DFT results

formula & symmetry & functional & result \\
\hline
BaCu2Ga2 & I4/mmm & GGA-PBEsol & cell volume V 198.4 Å³; number of formula units Z 2 \\
Ta3Se2 & No. 139 & optB86b-vdW & cell volume V (10 atoms) 194.0 Å³ \\
Ga2InTe3 & No. 8 & rVV10 & cell volume V (24 atoms) 795.4 Å³ \\
TlYSn2Cl8 & P-1 & r2SCAN+rVV10 & cell volume V 358.1 Å³; number of formula units Z 1; volume per atom 29.84 Å³ \\
InBN2 & No. 160 & GGA-PBE & cell volume V (hexagonal axes, Z = 6) 258.0 Å³ \\
Sr2Sb2O7 (strontium pyroantimonate) & No. 63 & r²SCAN & cell volume V 617.8 Å³; number of atoms in the cell 44; volume per atom 14.04 Å³ \\
V & Im-3m & DFT-LDA & cell volume V 25.06 Å³; number of atoms in the cell 2; volume per atom 12.53 Å³ \\
Ta2PdPt & Cmmm & r²SCAN & cell volume V (8 atoms) 128.7 Å³ \\